formula, space group, functional, magnetic moment [μB/formula unit]
Fe2Co2Al, R-3m, DFT (r2SCAN), 8.50